Calculated properties

PBEsol+DMFT predicts that hexagonal vanadium diboride (VB2) has an electronic specific heat coefficient of 3.486 mJ/(mol K²). As measured, VB2 (P6/mmm) has a Sommerfeld coefficient of 4.83 mJ/(mol K²).
DFT (r2SCAN) gives B2 NiAl (Pm-3m) a vibrational contribution to the entropy at 50 K of 2.4 J/(mol K), a vibrational contribution to the entropy at 100 K of 12.2 J/(mol K), a vibrational contribution to the entropy at 200 K of 33.6 J/(mol K), a vibrational contribution to the entropy at 298 K of 50.2 J/(mol K), a vibrational contribution to the entropy at 600 K of 83.0 J/(mol K) and a vibrational contribution to the entropy at 1000 K of 108.0 J/(mol K). In experiments on it, the standard entropy is 12.93 cal/(mol K) (CsCl type, 298 K).